Calculated properties

| crystal | space group | functional | result |
|---|---|---|---|
| monoclinic Na<sub>2</sub>CaPuCl<sub>8</sub> | P2/m | r²SCAN+rVV10 | electron mass (along [101]) 4.1 m_e |
| tetragonal Ba<sub>8</sub>Sb<sub>5</sub>I | I-4 | r²SCAN+rVV10 | electron mass (in the ab plane) 1.2 m_e; electron mass (along c) 0.32 m_e |
| rhombohedral RbCuIn<sub>2</sub>Br<sub>8</sub> | R-3 | r²SCAN+rVV10 | electron mass (in the ab plane) 0.35 m_e; electron mass (along c) 0.53 m_e |
| tetragonal Na<sub>5</sub>Sm<sub>4</sub>Si<sub>4</sub>O<sub>16</sub>F | I-4 | DFT (r2SCAN) | electron mass (in the ab plane) 0.52 m_e; electron mass (along c) 0.55 m_e |
| AgBiZnF6 | P-31c | DFT (r2SCAN) | electron mass (in the ab plane) 0.88 m_e; electron mass (along c) 1.8 m_e |
| triclinic C<sub>10</sub>H<sub>18</sub>Cu<sub>3</sub>N<sub>4</sub>O<sub>16</sub>P<sub>4</sub> | P-1 | r²SCAN+rVV10 | electron mass (along b) 4.5 m_e |
| monoclinic Cs<sub>3</sub>Tl<sub>2</sub>PuO<sub>6</sub> | C2/m | DFT (r2SCAN) | electron mass (at 8° from a) 2.9 m_e; electron mass (at 8° from the normal to the ab plane) 6.9 m_e |
| C6H4LiNO3 | C2/c | r²SCAN+rVV10 | electron mass (at 5° from c) 2.0 m_e; electron mass (at 5° from the normal to the bc plane) 3.2 m_e; electron mass (along b) 8.6 m_e |
| trigonal Cu<sub>2</sub>ScAlO<sub>4</sub> | P-3m1 | DFT (r2SCAN) | electron mass (in the ab plane) 1.0 m_e; electron mass (along c) 0.38 m_e |
| orthorhombic CsAuPuSe<sub>3</sub> | Cmcm | r²SCAN+rVV10 | electron mass (along a) 3.3 m_e; electron mass (along c) 43 m_e |
| monoclinic Ba<sub>2</sub>PbB<sub>2</sub>S<sub>6</sub> | C2/m | r²SCAN+rVV10 | electron mass (along b) 0.35 m_e; electron mass (at 10° from [10−1]) 0.38 m_e; electron mass (at 12° from [101]) 1.2 m_e |
| monoclinic MoP<sub>2</sub>O<sub>7</sub> | P2<sub>1</sub>/c | r²SCAN+U | electron mass (at 10° from [101]) 4.7 m_e; electron mass (along b) 23 m_e |
| orthorhombic Ba<sub>3</sub>B<sub>2</sub>N<sub>4</sub> | P2<sub>1</sub>2<sub>1</sub>2<sub>1</sub> | DFT (r2SCAN) | electron mass (along c) 0.99 m_e; electron mass (along a) 1.1 m_e; electron mass (along b) 2.2 m_e |
| trigonal Ra<sub>3</sub>Gd<sub>2</sub>MoO<sub>9</sub> | P-3m1 | DFT (r2SCAN) | electron mass (in the ab plane) 1.1 m_e; electron mass (along c) 1.8 m_e |
| NiBSe3 | C2/m | r²SCAN+rVV10 | electron mass (at 3° from a) 0.36 m_e; electron mass (along b) 0.40 m_e; electron mass (at 3° from the normal to the ab plane) 0.98 m_e |
| tetragonal TlCu<sub>7</sub>S<sub>4</sub> | P4/n | DFT (r2SCAN) | electron mass (in the ab plane) 0.36 m_e; electron mass (along c) 0.41 m_e |